First-principles data

Crystal  Symmetry  Method  Result
SrCaLa₂Co  P4/mmm, tetragonal  DFT (r2SCAN)  cell volume V 177.9 Å³; number of formula units Z 1
Ca₂BiSb₂  C2/m, monoclinic  PET-OMat-S (machine-learned potential)  volume of the conventional unit cell (10 atoms) 309.3 Å³
Ba₃SnS₄  P4/mmm, tetragonal  DFT (PBEsol)  unit-cell volume (Z = 1) 241.0 Å³
CsLaTe2  R3m  TM  unit cell volume (hexagonal axes, Z = 3) 510.1 Å³; volume per atom 42.51 Å³
C14H8Br6  P-1  r²SCAN+rVV10  cell volume (56 atoms) 797.4 Å³
FeNb₂Se₆  C2/m, monoclinic  r²SCAN+rVV10  unit cell volume 395.5 Å³; number of formula units Z 2; volume per atom 21.97 Å³
zirconium(IV) selenide  P4₂/nmc, tetragonal  DFT-LDA  conventional cell volume 136.8 Å³; number of formula units Z 2
BaPdAs2  Cmcm  DFT (r2SCAN)  unit-cell volume 377.9 Å³; number of atoms in the cell 16
Sr₅Bi₂OS  P4/mmm, tetragonal  r²SCAN+rVV10  cell volume 279.7 Å³; number of atoms in the cell 9; volume per atom 31.08 Å³
WCrO₆  P4/mmm, tetragonal  PET-OMat-S (machine-learned potential)  volume of the conventional unit cell (Z = 1) 110.3 Å³; volume per atom 13.79 Å³
MnO2  Pnnm  r²SCAN+U  unit cell volume 184.3 Å³; number of atoms in the cell 18
ScSbO₄  P4̄m2, tetragonal  MACE-MPA-0 (machine-learned potential)  volume of the unit cell 65.96 Å³; number of atoms in the cell 6; volume per atom 10.99 Å³